Simulation summary

crystal, symmetry, theory, remark, result
Mg3Hg2ZnTe6, No. 156, PBEsol, -, unit cell volume 393.9 Å³; number of atoms in the cell 12; volume per atom 32.82 Å³
arsenopyrite iron arsenide sulfide, -, PBE, doubtful, unit cell volume 173.5 Å³; number of formula units Z 4
TaCu8, I4/mmm, SevenNet-0 (machine-learned potential), -, unit cell volume (Z = 2) 225.5 Å³
BaAuIn3, No. 107, PBEsol, -, unit cell volume 270.0 Å³; number of atoms in the cell 10; volume per atom 27.00 Å³
TaCoPtAl, F-43m, r2SCAN-L, -, unit cell volume 237.0 Å³; number of atoms in the cell 16
MgPd2Sn, No. 63, r2SCAN, -, unit cell volume 282.6 Å³; number of atoms in the cell 16; volume per atom 17.66 Å³
KLiZnTe2, I-4m2, r2SCAN+D3(BJ)-ATM, -, unit cell volume 279.5 Å³; number of formula units Z 2
Tb3Fe5O12, Ia-3d, PBE, -, unit cell volume 1930 Å³; number of atoms in the cell 160
HgPdO2, No. 12, r2SCAN, -, unit cell volume 117.0 Å³; number of formula units Z 2
SnSe2O6, No. 14, MACE-MPA-0 (machine-learned potential), -, unit cell volume (Z = 2) 292.1 Å³; volume per atom 16.23 Å³
CsGaO2, No. 12, r2SCAN, -, unit cell volume 118.4 Å³; number of atoms in the cell 8
Rb3RuF6, I4/mmm, PBE+U, -, unit cell volume 406.7 Å³; number of atoms in the cell 20; volume per atom 20.34 Å³
VCo, Cmmm, r2SCAN+rVV10, -, unit cell volume (4 atoms) 45.28 Å³
lithium metatantalate, No. 63, PET-OMat-S+D3(BJ) (machine-learned potential), -, unit cell volume (20 atoms) 278.6 Å³; volume per atom 13.93 Å³
CaYS2, No. 166, r2SCAN, -, unit cell volume (hexagonal axes) 262.3 Å³; number of atoms in the cell 12
Sn4GeS3Te2, R3m, PET-OMat-S (machine-learned potential), -, unit cell volume (hexagonal axes) 816.2 Å³; number of atoms in the cell 30; volume per atom 27.21 Å³
InGaZnO4, R3m, SevenNet-0 (machine-learned potential), -, unit cell volume (hexagonal axes) 255.3 Å³; number of formula units Z 3; volume per atom 12.16 Å³
Ta5W4Ni, No. 123, r2SCAN, -, unit cell volume 163.4 Å³; number of formula units Z 1; volume per atom 16.34 Å³
Lu3Sc3Se4S4, P-1, PBEsol, -, unit cell volume (14 atoms) 302.9 Å³
La2PtO5, No. 2, r2SCAN, -, unit cell volume 243.7 Å³; number of formula units Z 2
pyrite-type silicon diarsenide, -, PBEsol, -, unit cell volume 219.3 Å³; number of formula units Z 4; volume per atom 18.28 Å³
HfZrP2I2, No. 6, PBE+D3(BJ), -, unit cell volume 157.4 Å³; number of formula units Z 1
AuAgSn4, No. 123, PET-OMat-S (machine-learned potential), -, unit cell volume (Z = 1) 156.7 Å³
PdNi2, No. 194, PET-OMat-S (machine-learned potential), -, unit cell volume (6 atoms) 76.10 Å³
Co2Al2Si, C2/m, HSE06, -, unit cell volume (10 atoms) 124.9 Å³
CsCl-type ZrCu, -, PBEsol, -, unit cell volume (Z = 1) 33.58 Å³
Sc3TiAu4, No. 123, PBEsol, -, unit cell volume 146.8 Å³; number of formula units Z 1
C5H4N2O3Se2, No. 2, rVV10, -, unit cell volume (Z = 2) 375.8 Å³; volume per atom 11.74 Å³
niobium monoarsenide, No. 109, r2SCAN, -, unit cell volume (8 atoms) 140.7 Å³
La2AgAuIn2Ga4, No. 5, PBEsol, -, unit cell volume 431.9 Å³; number of formula units Z 2; volume per atom 21.59 Å³
Mg2Sc2Ti2O9, No. 165, HSE06, -, unit cell volume 321.9 Å³; number of atoms in the cell 30
barium aluminum niobate, No. 123, SevenNet-l3i5 (machine-learned potential), -, unit cell volume 133.9 Å³; number of atoms in the cell 10